Simulation summary

The V_{Cd} defect in Ca₉CdO₁₀ in C2/m (growth conditions most conducive to defect formation) was studied in r2SCAN with HSE06 band edges (remark: further charges may be stable), where its formation energy ΔE_f with the Fermi level at the center of the bandgap equals 0.83 eV.
Within r2SCAN+rVV10, C₁₄H₁₂CdN₆O₂S₂ in P2₁/c is found to have a monolayer electron affinity of 3.36 eV, a layer thickness z_max − z_min from atomic coordinates of 11.59 Å, a layer-to-layer distance in the crystal of 10.80 Å and a closest atomic contact between neighboring layers of 1.90 Å.
Experimentally, Ti2N (P42/mnm) has a density of 4.91 g/cm³ (X-ray density). Ti₂N in R3̄m was studied in r²SCAN, where its shear modulus of elasticity equals 81.4 GPa, its E equals 212 GPa, its Poisson ratio equals 0.30, its mass density equals 4.87 g/cm3, its bulk modulus B equals 178 GPa and its universal elastic anisotropy index equals 2.2.
Within r2SCAN+U, LiV4O10 in P1 is found to have a convex hull distance ΔE_hull of 50 meV per atom and a mass density of 2.93 g/cm3.